calcium superoxide (space group P42/mnm) by r²SCAN -> total magnetic moment per formula unit 0.00 μB
CdI2-type vanadium ditelluride by DFT-LDA -> total magnetic moment per formula unit 0.00 μB
ZnMgO2 (space group P3m1) by r²SCAN -> total magnetic moment per formula unit 0.00 μB
Mn3Nb2Ge (space group R-3m) by mBEEF (remark: other calculations of this phase find no net moment) -> total magnetic moment per formula unit 4.96 μB
Fe2Sr3O5Br2 (space group I4/mmm) by optB88-vdW (remark: not the ground state) -> total magnetic moment per formula unit 7.72 μB
GdAgIn6 (space group Fm-3m) by r²SCAN -> total magnetic moment per formula unit 0.00 μB
Co5Ge3 (space group C2/c) by r²SCAN -> total magnetic moment per formula unit 0.00 μB
Sc4C2SBrCl (space group P63mc) by r²SCAN -> total magnetic moment per formula unit 0.00 μB
UPd3Cs2S6 (space group Fmmm) by r2SCAN+rVV10 -> total magnetic moment per formula unit 2.00 μB
Ru2Ni2GeSi (space group P4mm) by LAK (remark: another spin order may be lower) -> total magnetic moment per formula unit 3.58 μB
Re3Ni (space group P63/mmc) by r²SCAN -> total magnetic moment per formula unit 0.00 μB
Pt3Lu4N4 (space group P-43m) by r2SCAN+rVV10 -> total magnetic moment per formula unit 0.00 μB
VNi13O16 (space group P4/mmm) by r2SCAN+U (remark: the magnetic order is undecided) -> total magnetic moment per formula unit 1.00 μB
Co7RhPd24 (space group Pm-3m) by r²SCAN -> total magnetic moment per formula unit 24.57 μB
RhNi5Pt4Co4 (space group Pm) by r²SCAN (remark: another spin order may be lower) -> total magnetic moment per formula unit 13.39 μB
FeCo2Ni (space group P-6m2) by GGA-PBE (remark: another spin order may be lower) -> total magnetic moment per formula unit 6.29 μB
Sb3TeSe2 (space group P-3m1) by r2SCAN+D4 -> total magnetic moment per formula unit 0.00 μB
InGa18AlN20 (space group Pmm2) by r²SCAN -> total magnetic moment per formula unit 0.00 μB
IrRh3La2As4 (space group P-4m2) by r²SCAN -> total magnetic moment per formula unit 0.47 μB
CdMg4Te5 (space group P3m1) by HSE -> total magnetic moment per formula unit 0.00 μB
PtFe (space group Pm-3m) by GGA-PBE (remark: not the ground state) -> total magnetic moment per formula unit 3.46 μB
spinel zinc thiochromite by HSE -> total magnetic moment per formula unit 6.00 μB
WMoCo10Si8 (space group I4/mmm) by GGA-PBEsol (remark: another spin order may be lower) -> total magnetic moment per formula unit 4.73 μB
V2OS2 (space group I4/mmm) by r²SCAN -> total magnetic moment per formula unit 0.00 μB
SrTlCs2Br5 (space group Ima2) by r²SCAN -> total magnetic moment per formula unit 0.00 μB
CdLiCsS2 (space group I-4m2) by r²SCAN -> total magnetic moment per formula unit 0.00 μB
AlNi9La2 (space group Cmmm) by r²SCAN -> total magnetic moment per formula unit 1.59 μB
L12 Pt3Cr by HSEsol -> total magnetic moment per formula unit 3.26 μB
SnGa2MgAs4 (space group I-42m) by r2SCAN+rVV10 -> total magnetic moment per formula unit 0.00 μB
MnSrLi2F6 (space group R3) by r2SCAN+U -> total magnetic moment per formula unit 0.00 μB
AgLuBaSe3 (space group Cmcm) by r2SCAN+rVV10 -> total magnetic moment per formula unit 0.00 μB
rubidium tetrafluoroferrate(III) (space group Pbcm) by r2SCAN+U -> total magnetic moment per formula unit 0.00 μB